DFT results

compound  symmetry  theory  unit cell volume [Å³]  number of formula units Z
LaCo3  Pnma  r2SCAN  276.2  4
CoRhAs2P2  Pc, #7  HSE06  178.5  2